According to r2SCAN+rVV10, Y2CoSe2F4 in Cm has a unit cell volume (144 atoms) of 2259 Å³ and a volume per atom of 15.69 Å³.
At the DFT (LDA) level, LiTlS in P4/nmm shows a unit cell volume (Z = 2) of 119.7 Å³.
At the DFT (r2SCAN) level, Ti11CrAl4 in Amm2 shows a unit cell volume of 529.3 Å³ and a number of formula units Z of 2.
According to DFT-PBE, Co2HgCd in Fm-3m (remark: not the ground state) has a unit cell volume (16 atoms) of 249.9 Å³.
According to DFT (LDA), BaSrCaWO6 in F-43m has a unit cell volume of 554.5 Å³, a number of formula units Z of 4 and a volume per atom of 13.86 Å³.
At the DFT-PBEsol level, Rb2NaMgF6 in Fm-3m shows a unit cell volume of 609.8 Å³ and a number of formula units Z of 4.
According to DFT-PBE, TiV2Sb in P42/mmc has a unit cell volume of 127.2 Å³ and a number of formula units Z of 2.
At the PBE+D3(BJ) level, MgZnGe2O6 in R3 shows a unit cell volume (hexagonal axes) of 305.3 Å³ and a number of atoms in the cell of 30.
According to DFT-PBE, PbCdSSe in Pmm2 has a unit cell volume (4 atoms) of 109.9 Å³.
According to MACE-MPA-0 (machine-learned potential), Ba2Au3Sb3O8 in R32 has a unit cell volume (hexagonal axes) of 812.8 Å³ and a number of formula units Z of 3.
At the r2SCAN-L level, La2NAs in P4/mmm shows a unit cell volume of 98.18 Å³, a number of atoms in the cell of 4 and a volume per atom of 24.55 Å³.
At the PET-OMAD-S (machine-learned potential) level, Nowotny–Juza LiZnP shows a unit cell volume of 182.4 Å³ and a number of atoms in the cell of 12.